beta-sodium azide, +1% uniaxial strain along [11-20]
functional: DFT-PBEsol
lowest optical phonon at the zone centre (negative if imaginary): 123.3 cm⁻¹

WHfSi in I4mm, tetragonal
functional: DFT-PBE
density of states within about 0.2 eV of the Fermi level: 0.453 states/eV per atom
mean Fermi velocity: 4.149 10⁵ m/s